DFT results

Formula, Space group, Functional, Result
Cu7 Ni4 Zn1, P-1, r²SCAN, avg. Bader charge (Ni) -0.07 e; avg. Bader charge (Cu) 0.00 e; avg. Bader charge (Zn) 0.29 e
KIrCl2F4, P42/mcm, r²SCAN, avg. Bader charge (K) 0.91 e; avg. Bader charge (Ir) 2.17 e; avg. Bader charge (Cl) -0.38 e; avg. Bader charge (F) -0.58 e
Ba2MgZnBi4, I-4m2, r2SCAN+rVV10, avg. Bader charge (Ba) 1.25 e; avg. Bader charge (Mg) 1.54 e; avg. Bader charge (Zn) 0.10 e; avg. Bader charge (Bi) -1.04 e
BaScPd, P4/nmm, r²SCAN, avg. Bader charge (Ba) 1.00 e; avg. Bader charge (Sc) 1.38 e; avg. Bader charge (Pd) -2.38 e
Mn2 Mo1 P12, C2/c, r²SCAN, avg. Bader charge (Mo) 0.98 e; avg. Bader charge (Mn) 0.53 e; avg. Bader charge (P) -0.17 e
C28H22Cl2CuN6O2S2, P-1, r2SCAN+rVV10, avg. Bader charge (Cu) 1.05 e; avg. Bader charge (C) 0.27 e; avg. Bader charge (O) -1.14 e; avg. Bader charge (N) -1.31 e; avg. Bader charge (H) 0.07 e; avg. Bader charge (S) 0.62 e
Ga1 Na5 Pb2, P2_1/m, r²SCAN, avg. Bader charge (Na) 0.77 e; avg. Bader charge (Ga) -0.60 e; avg. Bader charge (Pb) -1.63 e
Fe1 O8 P2 Tl1, C2/m, r2SCAN+U, avg. Bader charge (Tl) 1.81 e; avg. Bader charge (Fe) 2.06 e; avg. Bader charge (P) 3.88 e; avg. Bader charge (O) -1.45 e
SrNb3Se6, P63/mcm, r2SCAN+rVV10, avg. Bader charge (Sr) 1.53 e; avg. Bader charge (Nb) 1.43 e; avg. Bader charge (Se) -0.97 e
CsPaV2O7, P4/mmm, r²SCAN, avg. Bader charge (Cs) 0.90 e; avg. Bader charge (Pa) 2.93 e; avg. Bader charge (V) 2.15 e; avg. Bader charge (O) -1.16 e
double perovskite Sr2MnTeO6, P2_1/c, r2SCAN+U, avg. Bader charge (Sr) 1.64 e; avg. Bader charge (Mn) 1.59 e; avg. Bader charge (Te) 3.38 e; avg. Bader charge (O) -1.37 e
Ni1 Ru1 Ta1 Zn1, I-4m2, r²SCAN, avg. Bader charge (Ta) 1.30 e; avg. Bader charge (Ni) -0.46 e; avg. Bader charge (Ru) -0.96 e; avg. Bader charge (Zn) 0.13 e
C1 Ta1 V3, Pnma, r²SCAN, avg. Bader charge (Ta) 0.47 e; avg. Bader charge (V) 0.48 e; avg. Bader charge (C) -1.90 e
C8H20N6NiS2, P-1, r2SCAN+rVV10, avg. Bader charge (Ni) 0.70 e; avg. Bader charge (C) 0.49 e; avg. Bader charge (N) -0.98 e; avg. Bader charge (H) 0.09 e; avg. Bader charge (S) -0.24 e
Ge4 La3 Pd2 Rh2, Immm, r²SCAN, avg. Bader charge (La) 1.59 e; avg. Bader charge (Rh) -0.66 e; avg. Bader charge (Pd) -0.94 e; avg. Bader charge (Ge) -0.40 e
chromium(III) sulfide (Cr2S3), R-3c, r²SCAN, avg. Bader charge (Cr) 1.41 e; avg. Bader charge (S) -0.94 e
Co1 I10 Y6, P-1, r2SCAN+rVV10, avg. Bader charge (Y) 1.68 e; avg. Bader charge (Co) -2.89 e; avg. Bader charge (I) -0.72 e
Cs2 Mg1 Po2, Ibam, r2SCAN+rVV10, avg. Bader charge (Cs) 0.75 e; avg. Bader charge (Mg) 1.55 e; avg. Bader charge (Po) -1.52 e
Ca3 Cr3 N5, P-1, r²SCAN, avg. Bader charge (Ca) 1.43 e; avg. Bader charge (Cr) 1.35 e; avg. Bader charge (N) -1.67 e
Au2 Eu3, R-3, r²SCAN, avg. Bader charge (Eu) 1.09 e; avg. Bader charge (Au) -1.63 e
Ba2Zn3, Cmce, r²SCAN, avg. Bader charge (Ba) 0.99 e; avg. Bader charge (Zn) -0.66 e
La7 P5 Sb1, Cmcm, r2SCAN+rVV10, avg. Bader charge (La) 1.54 e; avg. Bader charge (Sb) -1.75 e; avg. Bader charge (P) -1.80 e
V12Zn3Ga, Pmmm, r²SCAN, avg. Bader charge (V) 0.37 e; avg. Bader charge (Zn) -1.09 e; avg. Bader charge (Ga) -1.20 e
Ba3 Hf1 O9 Ru2, P6_3/mmc, r²SCAN, avg. Bader charge (Ba) 1.61 e; avg. Bader charge (Hf) 2.64 e; avg. Bader charge (Ru) 1.74 e; avg. Bader charge (O) -1.22 e
Co1 Ge1 V1, Pnma, r²SCAN, avg. Bader charge (V) 1.10 e; avg. Bader charge (Co) -0.41 e; avg. Bader charge (Ge) -0.69 e
CsH2ICl8, P-1, r2SCAN+rVV10, avg. Bader charge (Cs) 0.89 e; avg. Bader charge (H) 0.36 e; avg. Bader charge (I) 1.80 e; avg. Bader charge (Cl) -0.42 e
Fe3(PO4)4, P21/c, r2SCAN+U, avg. Bader charge (Fe) 2.07 e; avg. Bader charge (P) 3.89 e; avg. Bader charge (O) -1.36 e
BaMnCm2S5, I4/mcm, r²SCAN, avg. Bader charge (Ba) 1.52 e; avg. Bader charge (Mn) 1.16 e; average QTAIM charge on Cm 1.85 e; avg. Bader charge (S) -1.28 e
Ag1 Ba4 Rh1 Zn2, P-6m2, r2SCAN+rVV10, avg. Bader charge (Ba) 0.79 e; avg. Bader charge (Rh) -1.35 e; avg. Bader charge (Ag) -0.98 e; avg. Bader charge (Zn) -0.41 e
Mg6 Sn2 Sr1, P4/mmm, r²SCAN, avg. Bader charge (Sr) 1.41 e; avg. Bader charge (Mg) 0.53 e; avg. Bader charge (Sn) -2.29 e
sanguite (potassium copper trichloride), -, r2SCAN+U, avg. Bader charge (K) 0.87 e; avg. Bader charge (Cu) 1.02 e; avg. Bader charge (Cl) -0.63 e
Cl5 Rb1 U1, C2/c, r2SCAN+U, avg. Bader charge (Rb) 0.90 e; avg. Bader charge (U) 2.44 e; avg. Bader charge (Cl) -0.67 e